Calculations on monoclinic NaAgS5 (sodium silver sulfide) [P2/c, no. 13] with the RPA on a reaction (on r2SCAN's orbitals) yield a reaction energy ΔE for decomposition releasing solid S in the random-phase approximation of -0.11 eV per S atom.